formula & symmetry & theory & result \\
\hline
CoPd$_{5}$ & R32 & LDA & unit cell volume (hexagonal axes) 246.5 Å³; number of formula units Z 3; volume per atom 13.69 Å³ \\
MgZrIrCo & F$\bar{4}$3m & r2SCAN & volume of the conventional unit cell 247.4 Å³; number of formula units Z 4; volume per atom 15.46 Å³ \\
Li$_{6}$YSb$_{3}$ & R$\bar{3}$m & r2SCAN & cell volume (hexagonal axes) 593.4 Å³; number of atoms in the cell 30 \\
Rb$_{3}$P & P6$_{3}$/mmc & PBEsol & volume of the conventional unit cell (Z = 2) 313.9 Å³; volume per atom 39.23 Å³ \\
K$_{2}$PdBr$_{3}$Cl & Amm2 & HSE06 & cell volume V 476.1 Å³; number of atoms in the cell 14 \\
Ta3W3C5 & Cm & PET-MAD-S 1.6 (machine-learned potential) & volume of the conventional unit cell 248.6 Å³; number of formula units Z 2 \\
RbCaZrF$_{7}$ & Cmcm & r2SCAN & unit cell volume 654.8 Å³; number of atoms in the cell 40 \\
ZrN & P6$_{3}$/mmc & vdW-DF-cx & conventional cell volume 49.66 Å³; number of formula units Z 2 \\
AgYOS & P4/nmm & r²SCAN+D4 & unit cell volume (8 atoms) 135.4 Å³; volume per atom 16.92 Å³ \\
Cs$_{6}$I$_{5}$ & C2/m & r2SCAN & cell volume V (22 atoms) 1412 Å³ \\
Ti2NbSi & I-4 & PBEsol & conventional cell volume (32 atoms) 512.3 Å³; volume per atom 16.01 Å³ \\
rock-salt TiC & - & PBE & unit cell volume (8 atoms) 81.42 Å³; volume per atom 10.18 Å³ \\